Computed values

According to r2SCAN meta-GGA, hexagonal SrAuGe (P63/mmc) has a formation energy per atom of -0.74 eV atom⁻¹.
At the optB88-vdW level, cubic FeIrPtGa (F-43m) (remark: doubtful: it includes the strain energy of another functional's geometry) shows a formation energy per atom of -0.20 eV atom⁻¹.
According to r2SCAN+rVV10, C14H10CdN12S2 (C2/c) has a formation energy per atom of 0.08 eV atom⁻¹.
At the GGA-PBEsol level, tetragonal Cu3BiS4 (I-42m) shows a formation energy per atom of -0.25 eV atom⁻¹.
According to r2SCAN meta-GGA, monoclinic Y3Pd4Zn7 (C2/m) has a formation energy per atom of -0.63 eV atom⁻¹.
At the r2SCAN meta-GGA level, cubic Laves phase CaNi2 shows a formation energy per atom of -0.12 eV atom⁻¹.
According to r2SCAN meta-GGA, monoclinic Cu2MoO3 (Pm) has a formation energy per atom of -1.34 eV atom⁻¹.
According to r2SCAN+U+rVV10, MnInF3 (P-1) has a formation energy per atom of -2.43 eV atom⁻¹.
According to rev-vdW-DF2, orthorhombic CdPb2ZnO4 (Imm2) has a formation energy per atom of -1.09 eV atom⁻¹.
According to r2SCAN meta-GGA, trigonal SrBi2SnS5 (P3m1) has a formation energy per atom of -0.83 eV atom⁻¹.
At the r2SCAN meta-GGA level, orthorhombic HfZnAl4 (Cmmm) shows a formation energy per atom of -0.20 eV atom⁻¹.
At the r2SCAN meta-GGA level, WCoP (Pnma) shows a formation energy per atom of -0.37 eV atom⁻¹.
At the MACE-MPA-0+D3(BJ) (machine-learned potential) level, Ga2Al2Te3S3 (Cm) shows a formation energy per atom of -0.61 eV atom⁻¹.
According to DFT-LDA, monoclinic In2CuSn (Pm) (remark: doubtful: it includes the strain energy of another functional's geometry) has a formation energy per atom of 0.06 eV atom⁻¹.
According to r2SCAN meta-GGA, triclinic AlGe5 (P-1) has a formation energy per atom of 0.07 eV atom⁻¹.
According to SCAN, monoclinic NaIn2GaI4 (P2/m) (remark: doubtful: it includes the strain energy of another functional's geometry) has a formation energy per atom of -0.80 eV atom⁻¹.
At the r2SCAN meta-GGA level, orthorhombic Ce4Pt3AuIn2 (Amm2) shows a formation energy per atom of -1.01 eV atom⁻¹.
At the r2SCAN meta-GGA level, Ra3HfSn2O9 (P-3m1) shows a formation energy per atom of -2.78 eV atom⁻¹.
At the r2SCAN meta-GGA level, orthorhombic Ta3Mo13 (Amm2) shows a formation energy per atom of -0.09 eV atom⁻¹.
At the MS0 level, rhombohedral Ti2CoCuAl4 (R-3m) (remark: doubtful: it includes the strain energy of another functional's geometry) shows a formation energy per atom of -0.23 eV atom⁻¹.
According to r2SCAN meta-GGA, Ca2Co2Ge2C (C2/m) has a formation energy per atom of -0.39 eV atom⁻¹.
According to r2SCAN+rVV10, rhombohedral La8As3Se4S (R-3m) has a formation energy per atom of -2.17 eV atom⁻¹.
According to MS2, PbCuAsS3 (Pmn21) has a formation energy per atom of -0.30 eV atom⁻¹.
At the r2SCAN meta-GGA level, orthorhombic Mg6GaBi (Amm2) shows a formation energy per atom of -0.03 eV atom⁻¹.
According to r2SCANh, Sr3WO6 (P21/c) (no spin) has a formation energy per atom of -2.98 eV atom⁻¹.
According to r2SCAN meta-GGA, La2PdGa4Al3 (P-4m2) has a formation energy per atom of -0.64 eV atom⁻¹.
At the HSE06 hybrid DFT level, cubic Y6Al2O (Fm-3m) (remark: doubtful: it includes the strain energy of another functional's geometry) shows a formation energy per atom of -0.87 eV atom⁻¹.
According to GGA-PBEsol, trigonal BeZn2Te3 (P3m1) has a formation energy per atom of -0.36 eV atom⁻¹.
At the r2SCAN meta-GGA level, WB2 (R-3m) shows a formation energy per atom of -0.33 eV atom⁻¹.
At the GGA-PBEsol level, rhombohedral In4GaAs4Bi (R3m) shows a formation energy per atom of -0.14 eV atom⁻¹.
According to r2SCAN meta-GGA, Dy3Ag4Sn4 (Immm) has a formation energy per atom of -0.54 eV atom⁻¹.
At the r2SCANh level, rhombohedral CaY3H6 (R-3m) shows a formation energy per atom of -0.67 eV atom⁻¹.